First-principles data

Within DFT (r2SCAN), monoclinic Zn(IO₃)₂ in P2₁, monoclinic (remark: signs depend on the cell's orientation) is found to have a piezoelectric modulus d34 of -34.1 pC/N and a piezoelectric modulus d36 of 3.5 pC/N.
Within r2SCAN+U and HSE06, orthorhombic MgCo₂Mn₂O₈ in Imm2, orthorhombic (remark: signs depend on the cell's orientation) is found to have a piezoelectric modulus d15 of 2.7 pC/N, a piezoelectric modulus d24 of -3.4 pC/N, a piezoelectric modulus d31 of 1.7 pC/N, a piezoelectric modulus d32 of -1.2 pC/N and a piezoelectric modulus d33 of -0.3 pC/N.
Within DFT (r2SCAN), rhombohedral Zn₂ScSbO₆ in R3, rhombohedral (remark: signs depend on the cell's orientation) is found to have a piezoelectric modulus d11 of -1.1 pC/N, a piezoelectric modulus d14 of -1.0 pC/N, a piezoelectric modulus d15 of -5.7 pC/N, a piezoelectric modulus d22 of 0.4 pC/N, a piezoelectric modulus d31 of -2.7 pC/N and a piezoelectric modulus d33 of 1.4 pC/N.
Within DFT (r2SCAN), MgZrIrIn in F-43m (remark: signs depend on the cell's orientation) is found to have a piezoelectric modulus d14 of -7.3 pC/N.